DFT results

Crystal, Symmetry, Functional, Computed onset above band gap [eV], Onset of direct absorption at 10 per μm [eV], Direct absorption at 589 nm [per μm], Efficiency of an ideal solar cell 0.5 μm thick by direct absorption [%]
IrO6PdSr2, C2/m, r2SCAN shifted to the HSE06 gap, 0.05, 1.89, 23, 26.6
Tl2ReI2Cl4, C2/m, r2SCAN+rVV10 shifted to the HSE06 gap, 0.16, 2.84, 0.00, 11.2
Ba4ClFN2, R-3m, r2SCAN+rVV10 shifted to the HSE06 gap, 0.27, 3.05, 0.64, 18.8
Cl6Cs3I2U, C2/m, r2SCAN+U shifted to the HSE06 gap, 0.04, 1.81, 11, 24.7